We ran PBEsol on Co4Rh5Pt (Amm2) and found that its K_0 is 253 GPa.
We ran r2SCAN on YPt5Sb (P4/mmm) and found that its K_0 is 180 GPa.
When La2Ni4ZnAs3 (P-4m2) is calculated with r2SCAN, the K_0 is 123 GPa.
We ran PBEsol on ZrIr2Pt (P4/mmm) and found that its K_0 is 284 GPa.
When C7H10CoN2O11 (P-1) is calculated with r2SCAN+U+rVV10, the K_0 is 26 GPa.
When TiTa2Mo (Fm-3m) is calculated with PET-OMat-S (machine-learned potential), the K_0 is 176 GPa.
When TaV5Ir2 (P-4m2) is calculated with r2SCAN, the K_0 is 254 GPa.
Experimentally, Os (P63/mmc) has a bulk modulus of 389 GPa (hcp, powder, 298 K, isothermal, third-order Birch-Murnaghan fit, quasi-hydrostatic, X-ray diffraction). We ran r2SCAN on Os (P63/mmc) and found that its K_0 is 430 GPa.
When CsHf3Sb5 (P6/mmm) is calculated with r2SCAN, the K_0 is 24 GPa.
When La2Ag2SnSi (P3m1) is calculated with r2SCAN, the K_0 is 69 GPa.
We ran r2SCAN on AgAuSnO2 (C2/c) (with the lattice vectors of AgAuPbO2) and found that its K_0 is 44 GPa.
When Sc5RhGa4 (P4/mmm) is calculated with r2SCAN, the K_0 is 93 GPa.